First-principles data

r2SCAN run on YPtZn3 (Cmcm) finished: ΔE_hull = 51 meV per atom, cohesive energy (E_coh) = 3.47 eV atom⁻¹, DOS at the Fermi level = 0.51 per eV per atom, bare electronic specific heat coefficient γ = 6.00 mJ/(mol K²), ρ = 8.88 g/cm³, DFT+SOC formation energy = -0.621 eV atom⁻¹
r2SCAN run on Au8Sn intermetallic (#71) finished: ΔE_hull = 41 meV per atom, cohesive energy (E_coh) = 3.39 eV atom⁻¹, DOS at the Fermi level = 0.32 per eV per atom, bare electronic specific heat coefficient γ = 6.84 mJ/(mol K²), ρ = 17.26 g/cm³, DFT+SOC formation energy = 0.017 eV atom⁻¹
r2SCAN run on MnPt12Sb3 (manganese platinum antimonide) (#123) finished: ΔE_hull = 88 meV per atom, cohesive energy (E_coh) = 5.18 eV atom⁻¹, DOS at the Fermi level = 0.41 per eV per atom, bare electronic specific heat coefficient γ = 15.2 mJ/(mol K²), ρ = 17.62 g/cm³, DFT+SOC formation energy = -0.208 eV atom⁻¹
r2SCAN run on VCrCo6 intermetallic (#187) finished: ΔE_hull = 95 meV per atom, cohesive energy (E_coh) = 4.51 eV atom⁻¹, DOS at the Fermi level = 0.75 per eV per atom, bare electronic specific heat coefficient γ = 14.08 mJ/(mol K²), ρ = 8.65 g/cm³
r2SCAN run on La3Rh2Pd2Ge4 (Immm) finished: ΔE_hull = 76 meV per atom, cohesive energy (E_coh) = 5.16 eV atom⁻¹, DOS at the Fermi level = 0.60 per eV per atom, bare electronic specific heat coefficient γ = 15.5 mJ/(mol K²), ρ = 8.11 g/cm³
r2SCAN+rVV10 run on Y2RhBi intermetallic (#11) finished: ΔE_hull = 86 meV per atom, cohesive energy (E_coh) = 5.18 eV atom⁻¹, DOS at the Fermi level = 0.20 per eV per atom, bare electronic specific heat coefficient γ = 1.84 mJ/(mol K²), ρ = 8.08 g/cm³, DFT+SOC formation energy = -0.899 eV atom⁻¹
r2SCAN run on YHfPt intermetallic (#62) finished: ΔE_hull = 0.0 meV per atom, cohesive energy (E_coh) = 6.36 eV atom⁻¹, DOS at the Fermi level = 0.69 per eV per atom, bare electronic specific heat coefficient γ = 4.89 mJ/(mol K²), ρ = 11.34 g/cm³, DFT+SOC formation energy = -0.987 eV atom⁻¹
r2SCAN run on Sr2EuMoO6 (strontium europium molybdenum oxide) (#12) finished: ΔE_hull = 12 meV per atom, cohesive energy (E_coh) = 5.74 eV atom⁻¹, DOS at the Fermi level = 0.30 per eV per atom, bare electronic specific heat coefficient γ = 7.1 mJ/(mol K²), ρ = 5.98 g/cm³
r2SCAN run on Zr3Ga3Al intermetallic (#12) finished: ΔE_hull = 15 meV per atom, cohesive energy (E_coh) = 4.85 eV atom⁻¹, DOS at the Fermi level = 0.44 per eV per atom, bare electronic specific heat coefficient γ = 7.21 mJ/(mol K²), ρ = 6.51 g/cm³
r2SCAN run on Ba2Au3Sn4Sb (P-4m2) finished: ΔE_hull = 75 meV per atom, cohesive energy (E_coh) = 3.56 eV atom⁻¹, DOS at the Fermi level = 0.33 per eV per atom, bare electronic specific heat coefficient γ = 7.8 mJ/(mol K²), ρ = 8.76 g/cm³, DFT+SOC formation energy = -0.577 eV atom⁻¹
r2SCAN run on MgAg2Ga3 (Pmc21) finished: ΔE_hull = 94 meV per atom, cohesive energy (E_coh) = 2.65 eV atom⁻¹, DOS at the Fermi level = 0.30 per eV per atom, bare electronic specific heat coefficient γ = 4.32 mJ/(mol K²), ρ = 7.02 g/cm³
r2SCAN run on V3Mo2Mn intermetallic (#65) finished: ΔE_hull = 43 meV per atom, cohesive energy (E_coh) = 4.87 eV atom⁻¹, DOS at the Fermi level = 0.49 per eV per atom, bare electronic specific heat coefficient γ = 6.96 mJ/(mol K²), ρ = 7.94 g/cm³